Simulation summary

| compound | space group | system | theory | remark | conduction band minimum below the vacuum level [eV] |
|---|---|---|---|---|---|
| ordered ZrS1.5Se0.5 | Pmn21 | 2D slab, 4L | r²SCAN | doubtful | 5.45 |
| CaFeGaO4 | Cmcm | (010) surface plane, a half-occupied layer of O termination above FeGa, from the bulk band edges | r²SCAN+U | - | 4.98 |
| γ-Sn3N4 | - | (100) surface plane, a half-occupied layer of Sn termination above 2 N, from the bulk band edges | HSE06 | - | 4.57 |
| chalcopyrite AgInSe2 | - | (101) surface plane, Ag termination above Se and Ag, from the bulk band edges | r²SCAN+rVV10 | - | 5.16 |
| ordered In0.8Ga0.2As0.4Sb0.6 | I-4m2 | (100) surface plane, t_film = 6.7 Å | r²SCAN | - | 4.46 |
| CuGa2AsSe2 | I-4m2 | (100) surface, ending in CuGa2AsSe2 over CuGa2AsSe2, from the bulk band edges | r²SCAN | - | 4.57 |
| GdVO4 | - | film, in (100) orientation,, slab thickness of about 7 Å | HSE06 | - | 3.71 |
| CrSbS3 | Pnma | (001) surface plane, t_film = 18.8 Å | r²SCAN+rVV10 | - | 4.38 |